{"compound": "Cd2GeSiAs4", "space_group": "I-4", "system": "donors: 10, acceptors: 10, bias: 0.3", "method": "HSE06 with spin-orbit coupling", "theoretical smallest vertical gap relative to the band gap E_g [eV]": 0.00, "DOS effective mass of electrons in the n region [m0]": 0.16}